Simulation summary

[HSE] CaSn2O5 (space group Pbam): volume of the unit cell = 424.3 Å³, number of formula units Z = 4, volume per atom = 13.26 Å³
[SevenNet-0 (machine-learned potential)] Hf6MoCo5 (space group Immm): volume of the unit cell = 389.1 Å³, number of formula units Z = 2
[MACE-MPA-0 (machine-learned potential)] Cs2IrCl4IBr (space group I4mm): volume of the unit cell (Z = 2) = 651.9 Å³
[r²SCAN+rVV10] BaLaCuTeS2 (space group Cmcm): volume of the unit cell (Z = 4) = 701.3 Å³, volume per atom = 29.22 Å³